{"formula": "Nb2Se3(10-1) [P21/m] on a MgTi2O5(110) [Cmcm] substrate", "xc": "r2SCAN+rVV10", "remark": "this method failed a lab check: work of separation", "work of separation [J/m²]": 0.52}
{"formula": "CuAu(101) on CaWO4(001)", "xc": "r2SCAN+rVV10", "remark": "this method failed a lab check: a work of adhesion's change between two substrates", "work of separation [J/m²]": 0.490, "work of adhesion (at most twice the metal's surface energy) [J/m²]": 0.491, "contact angle [degrees]": 131}
{"formula": "Bi2O3(010) [P21/c] on a MgS(100) [Fm-3m] substrate", "xc": "r2SCAN+rVV10", "work of separation [J/m²]": 0.447, "shortest distance across [Å]": 2.01, "interface dipole [eV]": -1.11}
{"formula": "Pnma PdSi(101) on I4/m Ga2Te5(100)", "xc": "r2SCAN+rVV10", "remark": "this method failed a lab check: work of separation", "work of separation [J/m²]": 0.96}
{"formula": "BaPdS2(010) [Cmcm] on a SrNb2O6(101) [P21/c] substrate", "xc": "r2SCAN+rVV10", "work of separation [J/m²]": 0.78, "shortest distance across [Å]": 2.63, "interface dipole [eV]": -1.31}
{"formula": "TaN(100) [Fm-3m] on a TiIr3(100) [Pm-3m] substrate", "xc": "r2SCAN+rVV10", "work of separation [J/m²]": 4.35, "shortest distance across [Å]": 2.43, "contact potential [eV]": -1.93}
{"formula": "Pb(111) on CaO(110)", "xc": "r2SCAN+rVV10", "remark": "this method failed a lab check: a work of adhesion's change between two substrates", "work of separation [J/m²]": 0.90, "work of adhesion (at most twice the metal's surface energy) [J/m²]": 0.90, "contact angle [degrees]": 22}
{"formula": "NbRh3(100) [Pm-3m] on a PbTiO3(100) [Pm-3m] substrate", "xc": "r2SCAN+rVV10", "remark": "this method failed a lab check: work of separation", "work of separation [J/m²]": 3.22}
{"formula": "CdF2(110) [Fm-3m] on a CdP2(100) [Pna21] substrate", "xc": "r2SCAN+rVV10", "work of separation [J/m²]": 0.949, "shortest distance across [Å]": 2.31, "interface dipole [eV]": -0.211}
{"formula": "Ge3N4(10-10) [P31c] on a BaSnO3(110) [Pm-3m] substrate", "xc": "r2SCAN+rVV10", "work of separation [J/m²]": 1.69, "shortest distance across [Å]": 1.83, "interface dipole [eV]": 1.37}
{"formula": "YF3(010) [Pnma] on a SnF3(110) [Fm-3m] substrate", "xc": "r2SCAN+rVV10", "work of separation [J/m²]": 0.47, "shortest distance across [Å]": 2.38, "interface dipole [eV]": 0.26}
{"formula": "AuZn(100) [Pm-3m] on an AuSn(10-11) [P63/mmc] substrate", "xc": "r2SCAN+rVV10", "work of separation [J/m²]": 2.29, "shortest distance across [Å]": 2.60, "contact potential [eV]": -0.365}
{"formula": "Pd(111) [Fm-3m] on a LuIr2(111) [Fd-3m] substrate", "xc": "r2SCAN+rVV10", "work of separation [J/m²]": 4.59, "shortest distance across [Å]": 2.50, "contact potential [eV]": 1.38}
{"formula": "InI(010) [Cmcm] on a Ca3PN(100) [Pm-3m] substrate", "xc": "r2SCAN+rVV10", "work of separation [J/m²]": 0.96, "shortest distance across [Å]": 2.15, "interface dipole [eV]": 1.29}
{"formula": "Pnnm Pd2B(010) on Pnma LaScO3(100)", "xc": "r2SCAN+rVV10", "remark": "this method failed a lab check: work of separation", "work of separation [J/m²]": 1.55}
{"formula": "Pm-3m Ni3Si(111) on P63/mmc GaS(0001)", "xc": "r2SCAN+rVV10", "remark": "this method failed a lab check: work of separation", "work of separation [J/m²]": 0.600}
{"formula": "PbF2(110) [Fm-3m] on a SnF3(100) [Fm-3m] substrate", "xc": "r2SCAN+rVV10", "work of separation [J/m²]": 0.370, "shortest distance across [Å]": 2.10, "interface dipole [eV]": -1.63}
{"formula": "MoGe2(001) [Pnma] on a 6H SiC(0001)B substrate", "xc": "r2SCAN+rVV10", "remark": "this method failed a lab check: work of separation", "work of separation [J/m²]": 3.27}
{"formula": "MoP(10-11) [P-6m2] on an Al2O3(0001) [R-3c] substrate", "xc": "r2SCAN+rVV10", "remark": "this method failed a lab check: work of separation", "work of separation [J/m²]": 1.42}
{"formula": "In(101) [I4/mmm] on an AlInN2(100) [Pmc21] [wurtzite (11-20)] substrate, lattice match 3", "xc": "r2SCAN+rVV10", "remark": "this method failed a lab check: work of separation", "work of separation [J/m²]": 1.62}
{"formula": "Pt2Si3(0001) [P63/mmc] on an Ag(111) [Fm-3m] substrate", "xc": "r2SCAN+rVV10", "work of separation [J/m²]": 2.22, "shortest distance across [Å]": 2.69, "contact potential [eV]": 0.0176}
{"formula": "Ta2C(0001) [P-3m1] on a Ta2N(0001) [P-31m] substrate, lattice match 2", "xc": "r2SCAN+rVV10", "work of separation [J/m²]": 6.48, "shortest distance across [Å]": 2.89, "contact potential [eV]": 0.141}
{"formula": "Pnma LaBO3(011) on P42/mnm SnO2(101)", "xc": "r2SCAN+rVV10", "work of separation [J/m²]": 1.16, "shortest distance across [Å]": 2.06, "interface dipole [eV]": -2.67}
{"formula": "AlTi4N3(0001) [P63/mmc] on a NbN(100) [Fm-3m] substrate", "xc": "r2SCAN+rVV10", "work of separation [J/m²]": 3.51, "shortest distance across [Å]": 2.07, "contact potential [eV]": 1.63}
{"formula": "Al3Sc(111) on MgO(001) (rock salt structure)", "xc": "r2SCAN+rVV10", "remark": "this method failed a lab check: a work of adhesion's change between two substrates", "work of separation [J/m²]": 0.73, "work of adhesion (at most twice the metal's surface energy) [J/m²]": 0.73, "contact angle [degrees]": 121}
{"formula": "Fm-3m Pb(100) on F-43m BeSe(110)", "xc": "r2SCAN+rVV10", "remark": "this method failed a lab check: work of separation", "work of separation [J/m²]": 0.280}
{"formula": "BN(0001) [P63/mmc] on a ZnTiO3(0001) [R-3] substrate, lattice match 3", "xc": "r2SCAN+rVV10", "work of separation [J/m²]": 0.533, "shortest distance across [Å]": 2.21, "interface dipole [eV]": -0.791}
{"formula": "Bi3Se4(0001) [R-3m] on a SiGe(110) [F-43m] substrate", "xc": "r2SCAN+rVV10", "remark": "this method failed a lab check: work of separation", "work of separation [J/m²]": 1.40}
{"formula": "CaSnO3(0001) [R-3] on a MoS2(0001) [P63/mmc] substrate", "xc": "r2SCAN+rVV10", "work of separation [J/m²]": 0.46, "shortest distance across [Å]": 3.09, "interface dipole [eV]": -0.75}
{"formula": "BiPO4(0001) [P3121] on a RbLuO2(0001) [R-3m] substrate", "xc": "r2SCAN+rVV10", "work of separation [J/m²]": 1.40, "shortest distance across [Å]": 2.11, "interface dipole [eV]": 4.65}
{"formula": "GdVO4(110) [I41/amd] on a Si3Ge(210) [P-4m2] [diamond structure (310)] substrate", "xc": "r2SCAN+rVV10", "work of separation [J/m²]": 0.87, "shortest distance across [Å]": 1.70, "interface dipole [eV]": 0.11}
{"formula": "KF(100) [Fm-3m] on a Bi2O2Se(101) [I4/mmm] substrate", "xc": "r2SCAN+rVV10", "work of separation [J/m²]": 0.410, "shortest distance across [Å]": 2.55, "interface dipole [eV]": -0.817}